First-principles data

- MgAgAs [P4/nmm], on the lattice of MgAgSb: r2SCAN lowest zone-center optical phonon frequency (negative if imaginary) -54.71 cm^-1
- TeO₃ [Pnnm]: r²SCAN+rVV10 E_form -0.97 eV atom⁻¹ [experiment: TeO3 (R-3c): formation enthalpy -348 kJ/mol (298 K)]
- SrCoGe₂ [R3̄m]: r2SCAN EFG Vzz (Sr) -0.06 ×10²¹ V/m², asymmetry parameter η of the Sr EFG tensor 0.00, Sr NQCC (absolute value) 0.447 MHz, highest ν_NQR(Sr) 0.075 MHz, EFG Vzz (Co) 5.68 ×10²¹ V/m², asymmetry parameter η of the Co EFG tensor 0.00
- Bi₂Ti₄O₁₁(201̄) [C2/c]/Sr₃P₄(010) [Fdd2] heterojunction: r²SCAN+rVV10 with HSE06 band edges valence band offset (Bi₂Ti₄O₁₁ relative to Sr₃P₄) -2.64 eV, conduction band offset (Bi₂Ti₄O₁₁ relative to Sr₃P₄) -0.59 eV
- Hf₃MoZn₂ [Cmmm]: r2SCAN EFG Vzz (Mo) 4.07 ×10²¹ V/m², asymmetry parameter η of the Mo EFG tensor 0.90, Mo NQCC (absolute value) 2.16 MHz, highest ν_NQR(Mo) 0.582 MHz
- Hf₂N₂O [C2/m]: HSE06 lowest zone-center optical phonon frequency (negative if imaginary) 100.0 cm^-1
- Ba₂Ni₃F₁₀ [C2/m]: HSE06 calculated VBM–CBM gap 6.13 eV
- RuPt [Pm3̄m]: TM electronic DOS in a window of about ±0.2 eV centered on the Fermi energy 1.375 states/eV per atom, mean magnitude of the group velocity on the Fermi surface 4.114 10⁵ m/s